| Crystal | Space group | Functional | Remark | Result |
|---|---|---|---|---|
| lithium erbium tin sulfide Li3Er3SnS8 | R-3m | r2SCAN meta-GGA | 4f levels left out | hull distance 15 meV/atom; ρ 4.73 g/cc; ΔE_f with SOC -1.786 eV/atom |
| Bi2Ge2Se5 | P-3m1 | vdW-DF-cx | - | ρ 6.95 g/cc; energy above the lowest-energy combination of other phases 8 meV/atom |